Formula	Symmetry	Functional	Result
cubic Ir2AlSi	Fm-3m, #225	r2SCAN+rVV10	conventional cell volume 211.4 Å³; number of atoms in the cell 16
OsF4	Fdd2	r²SCAN	volume of the conventional unit cell (40 atoms) 528.4 Å³
monoclinic Co3Ga2SnGe	C2/c, #15	PET-OMat-S (machine-learned potential)	unit cell volume 404.2 Å³; number of formula units Z 4
tetragonal Ca3ScMg4	P4/mmm, #123	r²SCAN	unit-cell volume (8 atoms) 232.7 Å³